Ba6Mg5Ag (Cmmm) by DFT-r2SCAN => average imaginary part of the interband relative permittivity (800–2500 nm) 19
CaPdSi2 (Immm) by DFT-r2SCAN => average imaginary part of the interband relative permittivity (800–2500 nm) 31
Li7Sn3 (P21/m) by DFT-r2SCAN => average imaginary part of the interband relative permittivity (800–2500 nm) 16
Sc2Zr3Zn3 (Immm) by DFT-r2SCAN => average imaginary part of the interband relative permittivity (800–2500 nm) 32
Y4N3 (I4/mmm) by DFT-r2SCAN => average imaginary part of the interband relative permittivity (800–2500 nm) 14
Zr4Cu3 (I4/mmm) by DFT-r2SCAN => average imaginary part of the interband relative permittivity (800–2500 nm) 37
AuBe12 (I4/mmm) by DFT-r2SCAN => average imaginary part of the interband relative permittivity (800–2500 nm) 27
Y2ZnSb (Amm2) by r²SCAN+rVV10 => average imaginary part of the interband relative permittivity (800–2500 nm) 19
Sc4MgRu3 (P4/mmm) by DFT-r2SCAN => average imaginary part of the interband relative permittivity (800–2500 nm) 22
TaNbPt14 (P4/mmm) by DFT-r2SCAN => average imaginary part of the interband relative permittivity (800–2500 nm) 60
Mg4Pt3Au (R-3m) by DFT-r2SCAN => average imaginary part of the interband relative permittivity (800–2500 nm) 24
BaBi3 (C2/m) by r²SCAN+rVV10 => average imaginary part of the interband relative permittivity (800–2500 nm) 15
Mg4IrPt3 (P4/mmm) by DFT-r2SCAN => average imaginary part of the interband relative permittivity (800–2500 nm) 46
tantalum hemicarbide (Ta2C) (Pnnm) by DFT-r2SCAN => average imaginary part of the interband relative permittivity (800–2500 nm) 33
TiRhAu (Imm2) by DFT-r2SCAN => average imaginary part of the interband relative permittivity (800–2500 nm) 24
BaPt2Sb2 (C2/m) by r²SCAN+rVV10 => average imaginary part of the interband relative permittivity (800–2500 nm) 22
TiRu3Al2 (P4/mmm) by DFT-r2SCAN => average imaginary part of the interband relative permittivity (800–2500 nm) 12
InTa2Se4 (Imm2) by r²SCAN+rVV10 => average imaginary part of the interband relative permittivity (800–2500 nm) 4.8
Co2In2Ga (Immm) by DFT-r2SCAN => average imaginary part of the interband relative permittivity (800–2500 nm) 18
LaNiRhGaSb (P4/nmm) by DFT-r2SCAN => average imaginary part of the interband relative permittivity (800–2500 nm) 30
Sc2ZrC2 (R-3m) by DFT-r2SCAN => average imaginary part of the interband relative permittivity (800–2500 nm) 14
La2Pt6InB (R-3m) by DFT-r2SCAN => average imaginary part of the interband relative permittivity (800–2500 nm) 42
Hf3Mn2Rh (P4/mmm) by DFT-r2SCAN => average imaginary part of the interband relative permittivity (800–2500 nm) 32
Hf2Zn3Ga (Pmm2) by DFT-r2SCAN => average imaginary part of the interband relative permittivity (800–2500 nm) 24
YAuIn (P-62m) by DFT-r2SCAN => average imaginary part of the interband relative permittivity (800–2500 nm) 27
Pd8Cu2S (Immm) by DFT-r2SCAN => average imaginary part of the interband relative permittivity (800–2500 nm) 55
Sr2NiAl4Ge2 (I4/mmm) by DFT-r2SCAN => average imaginary part of the interband relative permittivity (800–2500 nm) 11
TiPt5Ga (P4/mmm) by DFT-r2SCAN => average imaginary part of the interband relative permittivity (800–2500 nm) 18
Ba2IrZn2 (C2/m) by DFT-r2SCAN => average imaginary part of the interband relative permittivity (800–2500 nm) 26
ScMgCo (I4mm) by DFT-r2SCAN => average imaginary part of the interband relative permittivity (800–2500 nm) 28
Ti4Mn3Rh (Pmmm) by DFT-r2SCAN => average imaginary part of the interband relative permittivity (800–2500 nm) 39
Rh5Zn2Al (I4/mmm) by DFT-r2SCAN => average imaginary part of the interband relative permittivity (800–2500 nm) 53